First-principles data

compound  symmetry  system  theory  remark  surface energy [J/m2]  measured
(10-10)-oriented InGaO$_2$ surface  No. 166  5.2 Å film  DFT (LDA)  doubtful: it includes the strain energy of another functional's geometry  1.6  -
(120)-oriented HfTi$_4$Bi$_4$ surface  No. 87  -  DFT-PBEsol  -  0.7  -
(0001)-oriented Mn surface  No. 194  4.0 Å film  MEAM (force field)  -  1.3  -
Ti5TaC3  C2/m  (021) surface  DFT-r2SCAN  -  2.8  -
NbPd3  P63/mmc  (10-10) surface  DFT-r2SCAN  -  1.8  -
Ra4Pb3Sn  Pmm2  (001) surface, another cut  DFT-r2SCAN  -  0.3  -
(110)-oriented SrCa$_2$PbTe$_4$ surface  No. 123  -  r2SCAN+rVV10  -  0.6  -
Pd2Au2Ag3  C2/m  (110) surface, 7.3 Å film  DFT-HSE06  doubtful: it includes the strain energy of another functional's geometry  1.2  -
(101)-oriented Lu$_2$Cd(NO$_3$)$_8$ surface  No. 82  -  DFT-r2SCAN  -  0.1  -
CaCO3  C2221  (311) surface  DFT-r2SCAN  -  0.1  CaCO3 (R-3c): surface energy = 0.23 J/m² (single crystal, solid-vapour)
(110)-oriented Pb$_2$PtO$_6$ surface  No. 58  -  DFT-r2SCAN  -  1.0  -
(10-10)-oriented AuGa surface  No. 194  10.0 Å film  HSEsol  doubtful: it includes the strain energy of another functional's geometry  0.9  -